DFT results

compound & space group & case & theory & result \\
\hline
NaAlSe2O8 & No. 12 & - & r2SCAN & volume 12.6 Å³/atom \\
Zr9Mo4Si (zirconium molybdenum silicide) & No. 194 & - & r2SCAN & permittivity at 633 nm (ε1) -0.27; permittivity at 633 nm (ε2) 30 \\
ZnMgSSe & No. 115 & +1% isotropic strain within the (001) plane & r²SCAN+D4 & lowest optical phonon at the zone centre (negative if imaginary) 58.13 cm⁻¹; mean electronic relative permittivity 4.893; long-wavelength refractive index (mean over directions) 2.212; birefringence (extraordinary less ordinary index) -0.042 \\
GaCrB2O6 & No. 148 & temperature: 600 K & r²SCAN+U & cubic forces at classical thermal displacements percent of harmonic 17; four phonon percent of heat carrying phonons scattering 6; tunnelling percent of conductivity 5 \\